Simulation summary

K$_3$NbO$_3$S (P2$_1$/m, no. 11) by r²SCAN → hole mass (along b) 6.5 m_e, hole mass (along a) 16 m_e
Ag$_2$Hg$_2$O$_{12}$Te$_3$ (P2$_1$/c, no. 14) by r²SCAN → hole mass (along b) 2.8 m_e, hole mass (at 6° from c) 11 m_e, hole mass (at 6° from the normal to the bc plane) 29 m_e
Ba3SrCl8 (I4/mmm) by r2SCAN+rVV10 → hole mass (in the ab plane) 1.4 m_e, hole mass (along c) 1.4 m_e
Br$_4$Cs$_2$S$_2$U (C2/m, no. 12) by r2SCAN+rVV10 → hole mass (along [10−1]) 2.8 m_e, hole mass (along b) 14 m_e, hole mass (at 25° from c) 16 m_e
Ba$_2$O$_8$SrV$_2$ (R3m, no. 160) by r²SCAN → hole mass (in the ab plane) 6.4 m_e, hole mass (along c) 2.3 m_e
HgI$_2$Sr (R$\bar{3}$m, no. 166) by r2SCAN+rVV10 → hole mass (in the ab plane) 1.6 m_e, hole mass (along c) 0.33 m_e
Ra$_2$Cu$_2$CmNbO$_8$ (P4/mmm, no. 123) by r²SCAN → hole mass (in the ab plane) 2.9 m_e
CsH$_3$MgN$_2$ (Pnma, no. 62) by r²SCAN → hole mass (along b) 0.70 m_e
Ba$_3$O$_9$Rh$_2$W (P6$_3$/mmc, no. 194) by r²SCAN → hole mass (in the ab plane) 4.2 m_e, hole mass (along c) 2.4 m_e
Rb$_3$S$_6$ScY$_2$ (C2/m, no. 12) by r2SCAN+rVV10 → hole mass (along a) 0.62 m_e, hole mass (along b) 0.63 m_e, hole mass (normal to the ab plane) 4.8 m_e
NTb$_3$Te$_3$ (P2$_1$/c, no. 14) by r2SCAN+rVV10 → hole mass (at 11° from [101]) 0.23 m_e, hole mass (at 7° from [10−1]) 0.76 m_e, hole mass (along b) 1.0 m_e
F$_3$RbSr (P4/mbm, no. 127) by r²SCAN → hole mass (in the ab plane) 7.2 m_e